{"compound": "Mn₅GeSi₂", "space_group": "Amm2", "method": "r²SCAN+DMFT at 600 K with a fixed double counting, paramagnetic, from the conductivity under 0.5 eV", "plasma energy ħω_p from σ_1(ω) below 0.5 eV in dynamical mean-field theory [eV]": 3.61}
{"compound": "Hf₃Ti₅N₁₀", "space_group": "C2/m", "system": "double counting: following, bands: r2scan, kelvin: 600, wavelength: 5000", "method": "r²SCAN+DMFT at 600 K with no U on the anions, paramagnetic, from the conductivity under 0.5 eV", "plasma energy ħω_p from σ_1(ω) below 0.5 eV in dynamical mean-field theory [eV]": 2.90}